Calculations on Au5Ru3 (P-3m1, No. 164) with r2SCAN yield a volume per atom of 16.0 Å³/atom.
With r2SCAN, we obtain for TiTaCo2 (Fm-3m) a volume-specific absorption cross-section σ_abs/V of a small sphere in H₂O (400–700 nm) of 8.9 μm²/μm³ and a volume-specific absorption cross-section σ_abs/V of a small sphere in H₂O (700–1350 nm) of 6.3 μm²/μm³.
Calculations on RhHo2Si3 (P6_3/mmc, No. 194) with r2SCAN yield a K0 of 116 GPa.
Calculations on Mg3AgIn (Pm-3m) with r2SCAN yield a Vzz at the Ag nucleus of -5.10 ×10²¹ V/m², an asymmetry parameter η of the Ag EFG tensor of 0.00, a Vzz at the In nucleus of -5.49 ×10²¹ V/m², an asymmetry parameter η of the In EFG tensor of 0.00, an In NQCC (absolute value) of 103 MHz and a highest zero-field quadrupole resonance frequency of the In nuclei of 17.1 MHz.
With r²SCAN shifted to the HSE06 gap, we obtain for PdYF6 (P-1, No. 2) a principal refractive index at 589 nm (46° from b) of 1.62, a 589 nm refractive index along an indicatrix axis inclined at 29° to a of 1.65 and a refractive index at 589 nm at 48° to the c axis of 1.68.
Calculations on Pd6ZrSc5 (Immm, No. 71) with r2SCAN yield a volume-specific absorption cross-section σ_abs/V of a small sphere in H₂O (400–700 nm) of 29 μm²/μm³ and a volume-specific absorption cross-section σ_abs/V of a small sphere in H₂O (700–1350 nm) of 6.6 μm²/μm³.
Calculations on TlNa2CsCl6 (R3, No. 146) with r²SCAN+rVV10 shifted to the HSE06 gap yield a RI (long-wavelength limit) of 1.76, an electronic part of the relative permittivity (εel) of 3.09, a refractive index n (λ = 589 nm) of 1.81, an optical birefringence (λ → ∞) of 0.003, a Δn at 589 nm of 0.003 and an Abbe value of 18.
With r2SCAN, we obtain for a Li8MnCrP4O8(1 0 1) slab (P-4, No. 81) (remark: perhaps lowered by a distortion) a surface energy σ of 0.91 J/m².